Simulation summary

crystal	space group	theory	result	measured
Ni3Pt4Zn	I4/mmm	r²SCAN	E_hull 8 meV atom⁻¹; cohesive energy 5.02 eV atom⁻¹; electronic density of states at the Fermi level N(EF) 0.75 per eV per atom; γ_band 14.08 mJ/(mol K²); density 15.85 g/cm3; formation enthalpy with spin-orbit coupling -0.234 eV atom⁻¹	-
Ag2Te2Se3	P-1	r2SCAN+rVV10	E_hull 93 meV atom⁻¹; cohesive energy 2.75 eV atom⁻¹; electronic density of states at the Fermi level N(EF) 0.34 per eV per atom; γ_band 5.60 mJ/(mol K²); density 6.63 g/cm3; formation enthalpy with spin-orbit coupling 0.024 eV atom⁻¹	-
ordered Hf0.25Ti0.75C	Pm-3m	r²SCAN	E_hull 54 meV atom⁻¹; cohesive energy 7.31 eV atom⁻¹; electronic density of states at the Fermi level N(EF) 0.11 per eV per atom; γ_band 0.54 mJ/(mol K²); density 7.12 g/cm3; formation enthalpy with spin-orbit coupling -0.955 eV atom⁻¹	-
Mg14HfBi	P-6m2	r²SCAN	E_hull 78 meV atom⁻¹; cohesive energy 2.02 eV atom⁻¹; electronic density of states at the Fermi level N(EF) 0.51 per eV per atom; γ_band 19.2 mJ/(mol K²); density 3.32 g/cm3; formation enthalpy with spin-orbit coupling 0.024 eV atom⁻¹	-
LaIrIn4	Cmcm	r²SCAN	E_hull 0.0 meV atom⁻¹; cohesive energy 4.02 eV atom⁻¹; electronic density of states at the Fermi level N(EF) 0.34 per eV per atom; γ_band 4.74 mJ/(mol K²); density 9.16 g/cm3; formation enthalpy with spin-orbit coupling -0.573 eV atom⁻¹	-
Mg2Ru5GeSi2	P4/mbm	r²SCAN	E_hull 53 meV atom⁻¹; cohesive energy 5.19 eV atom⁻¹; electronic density of states at the Fermi level N(EF) 0.45 per eV per atom; γ_band 10.7 mJ/(mol K²); density 7.83 g/cm3	-
TiVGaN	P-3m1	r²SCAN	E_hull 37 meV atom⁻¹; cohesive energy 5.34 eV atom⁻¹; electronic density of states at the Fermi level N(EF) 0.45 per eV per atom; γ_band 4.24 mJ/(mol K²); density 6.21 g/cm3	-
Ce2Sn5	Cmmm	r²SCAN	E_hull 0.0 meV atom⁻¹; cohesive energy 4.07 eV atom⁻¹; electronic density of states at the Fermi level N(EF) 0.59 per eV per atom; γ_band 9.80 mJ/(mol K²); density 7.60 g/cm3; formation enthalpy with spin-orbit coupling -0.603 eV atom⁻¹	Sommerfeld coefficient 380.1 mJ/(mol K²) (Ce2Sn5 type, low-temperature value, magnetically ordered state, zero field)
Hg4CdF12	I4/mmm	r²SCAN	E_hull 64 meV atom⁻¹; cohesive energy 2.34 eV atom⁻¹; electronic density of states at the Fermi level N(EF) 0.31 per eV per atom; γ_band 12.4 mJ/(mol K²); density 6.29 g/cm3; formation enthalpy with spin-orbit coupling -1.544 eV atom⁻¹	-
Zr3AgO	Pm-3m	r²SCAN	E_hull 128 meV atom⁻¹; cohesive energy 5.67 eV atom⁻¹; electronic density of states at the Fermi level N(EF) 0.76 per eV per atom; γ_band 8.95 mJ/(mol K²); density 7.50 g/cm3	-
Hf6GaSb2	P-62m	r²SCAN	E_hull 0.0 meV atom⁻¹; cohesive energy 5.69 eV atom⁻¹; electronic density of states at the Fermi level N(EF) 0.28 per eV per atom; γ_band 5.85 mJ/(mol K²); density 12.11 g/cm3; formation enthalpy with spin-orbit coupling -0.572 eV atom⁻¹	-
Ta6O	C2/m	r²SCAN	E_hull 9 meV atom⁻¹; cohesive energy 7.85 eV atom⁻¹; electronic density of states at the Fermi level N(EF) 0.52 per eV per atom; γ_band 8.54 mJ/(mol K²); density 16.06 g/cm3; formation enthalpy with spin-orbit coupling -0.626 eV atom⁻¹	-
Pd2AgAu3	P4/mmm	r²SCAN	E_hull 22 meV atom⁻¹; cohesive energy 3.66 eV atom⁻¹; electronic density of states at the Fermi level N(EF) 0.40 per eV per atom; γ_band 5.58 mJ/(mol K²); density 15.26 g/cm3; formation enthalpy with spin-orbit coupling -0.112 eV atom⁻¹	-
La3GaP	C2/m	r2SCAN+rVV10	E_hull 87 meV atom⁻¹; cohesive energy 4.80 eV atom⁻¹; electronic density of states at the Fermi level N(EF) 0.72 per eV per atom; γ_band 8.45 mJ/(mol K²); density 5.57 g/cm3	-
La2RuGa2Ge4	I4/mmm	r²SCAN	E_hull 104 meV atom⁻¹; cohesive energy 4.50 eV atom⁻¹; electronic density of states at the Fermi level N(EF) 0.47 per eV per atom; γ_band 9.99 mJ/(mol K²); density 7.46 g/cm3	-
Mg3Pt3Ga2	P6_3/mcm	r²SCAN	E_hull 115 meV atom⁻¹; cohesive energy 4.18 eV atom⁻¹; electronic density of states at the Fermi level N(EF) 0.29 per eV per atom; γ_band 5.52 mJ/(mol K²); density 9.97 g/cm3; formation enthalpy with spin-orbit coupling -0.667 eV atom⁻¹	-
Ir3S8	R-3	r²SCAN	E_hull 0.0 meV atom⁻¹; cohesive energy 4.53 eV atom⁻¹; electronic density of states at the Fermi level N(EF) 0.05 per eV per atom; γ_band 1.3 mJ/(mol K²); density 7.53 g/cm3; formation enthalpy with spin-orbit coupling -0.434 eV atom⁻¹	-
Y3ScRh8	R3m	r²SCAN	E_hull 19 meV atom⁻¹; cohesive energy 5.75 eV atom⁻¹; electronic density of states at the Fermi level N(EF) 0.50 per eV per atom; γ_band 14.2 mJ/(mol K²); density 9.11 g/cm3	-
Mg4TiAu5	Pmmm	r²SCAN	E_hull 13 meV atom⁻¹; cohesive energy 3.44 eV atom⁻¹; electronic density of states at the Fermi level N(EF) 0.37 per eV per atom; γ_band 8.7 mJ/(mol K²); density 10.79 g/cm3; formation enthalpy with spin-orbit coupling -0.586 eV atom⁻¹	-
Ti2Au8Zn	C2/m	r²SCAN	E_hull 59 meV atom⁻¹; cohesive energy 3.74 eV atom⁻¹; electronic density of states at the Fermi level N(EF) 0.43 per eV per atom; γ_band 11.1 mJ/(mol K²); density 15.33 g/cm3; formation enthalpy with spin-orbit coupling -0.285 eV atom⁻¹	-
La6Ir3Pd	P2_1/m	r²SCAN	E_hull 3 meV atom⁻¹; cohesive energy 5.65 eV atom⁻¹; electronic density of states at the Fermi level N(EF) 0.63 per eV per atom; γ_band 14.8 mJ/(mol K²); density 8.55 g/cm3; formation enthalpy with spin-orbit coupling -0.722 eV atom⁻¹	-
Mg7Ir2Au2	P-1	r²SCAN	E_hull 62 meV atom⁻¹; cohesive energy 3.40 eV atom⁻¹; electronic density of states at the Fermi level N(EF) 0.38 per eV per atom; γ_band 9.7 mJ/(mol K²); density 7.87 g/cm3; formation enthalpy with spin-orbit coupling -0.396 eV atom⁻¹	-
Mn4As6S3	R3m	r²SCAN	E_hull 208 meV atom⁻¹; cohesive energy 3.38 eV atom⁻¹; electronic density of states at the Fermi level N(EF) 0.29 per eV per atom; γ_band 8.8 mJ/(mol K²); density 4.98 g/cm3	-
ZrCu5	P6/mmm	r²SCAN	E_hull 77 meV atom⁻¹; cohesive energy 4.25 eV atom⁻¹; electronic density of states at the Fermi level N(EF) 0.93 per eV per atom; γ_band 13.08 mJ/(mol K²); density 8.31 g/cm3	-